First-principles data

r²SCAN predicts that copper diphosphide (CuP2) [Pna21] has an EFG Vzz (Cu) of -2.57 ×10²¹ V/m², a copper electric field gradient (EFG) asymmetry parameter of 0.89, a Cu quadrupolar coupling constant CQ (absolute value) of 13.7 MHz and a highest Cu NQR frequency of 7.69 MHz. LDA gives In_Al⁰ in In3AlN3As [Pm] (32-atom host supercell, chemical potentials taken from the elemental phases) (remark: doubtful: it includes the strain energy of another functional's geometry) a formation energy of 2.3 eV. r²SCAN predicts that Ba6IrPtAu2 [R3] has a stiffness matrix element C11 of 37.2 GPa, a stiffness matrix element C12 of 20.9 GPa, a stiffness matrix element C13 of 21.1 GPa, a stiffness matrix element C33 of 37.1 GPa, a stiffness matrix element C44 of 12.4 GPa and a stiffness matrix element C14 of -0.9 GPa. r²SCAN gives ScMg2Sn [P4/mmm] a crystal density of 4.08 g/cc, an energy above the convex hull of competing phases of -7 meV/atom, a crystal binding energy relative to isolated atoms of 3.07 eV atom⁻¹ and an electronic density of states at the Fermi level N(EF) of 0.35 per eV per atom.